Task: estimate the r2SCAN result for a (100) slab of Ga4 O9 Sr3 in No. 2 (outermost layer O, subsurface Sr).
Answer: energy of filled surface states above the top of the valence band 0.24 eV and azimuthally averaged tensile surface stress 0.3 N/m

Task: estimate the DD-RSH-CAM result for Zn incorporated on the Li sublattice in H7 Li1 Mg2 Ru1 in No. 194.
Answer: (+/-) level relative to the valence band maximum 4.75 eV and (+/-) level's depth below the conduction band minimum 1.30 eV